First-principles data

* TiNiSi-type MnNiGe: r2SCAN meta-GGA bulk modulus 119 GPa
* CaMg$_{14}$ZnO$_{16}$ (No. 123): r2SCAN meta-GGA bulk modulus 162 GPa
* VMoSi$_2$ (No. 25): GGA-PBEsol bulk modulus 195 GPa
* Ta$_3$Nb$_7$ (No. 12): r2SCAN meta-GGA bulk modulus 184 GPa
* Nb$_3$WCo$_2$Si$_4$ (No. 5): GGA-PBEsol bulk modulus 235 GPa
* MgTaCoZn (No. 216): r2SCAN meta-GGA bulk modulus 150 GPa
* cubic double perovskite Sr$_2$ZnWO$_6$: r2SCAN meta-GGA bulk modulus 154 GPa
* CaCuC$_2$ (No. 38): GGA-PBEsol bulk modulus 102 GPa
* YSeF (P4/nmm): r2SCAN meta-GGA bulk modulus 99 GPa
* Mn$_5$Fe$_3$ (No. 65): r2SCAN meta-GGA bulk modulus 120 GPa
* Sr3Zn (P4/mmm): r2SCAN meta-GGA bulk modulus 17 GPa
* Mg$_6$ZnAl (No. 187): r2SCAN meta-GGA bulk modulus 48 GPa
* YIrH$_6$ (No. 166): r2SCAN meta-GGA bulk modulus 85 GPa
* ZrTi$_2$Zn$_3$ (No. 123): r2SCAN meta-GGA bulk modulus 114 GPa
* Na5Co2S4Br (I4mm): r2SCAN meta-GGA bulk modulus 36 GPa
* WPt$_6$Zn (No. 123): r2SCAN meta-GGA bulk modulus 259 GPa